Q: What does DFT (r2SCAN) give for Ni5SnSi [No. 123]?
A: The g(EF) is 0.18 per eV per atom.

Q: What does revPBE give for orthorhombic Ca2Ge?
A: The computed energy band gap is 0.37 eV.

Task: estimate the r2SCAN shifted to the HSE06 gap result for NdS2 [No. 14] (remark: 4f levels left out).
Answer: computed absorption onset relative to the band gap 1.48 eV, direct absorption onset at α = 10 μm⁻¹ 2.91 eV, coefficient of direct absorption for 589 nm light 0.084 per μm and theoretical maximum power conversion efficiency of a 0.5 μm thick solar cell from direct absorption 4.8 %

Q: What does DFT (PBEsol) give for PbMg7Hg8O16 [C2/m]?
A: The K0 is 95 GPa.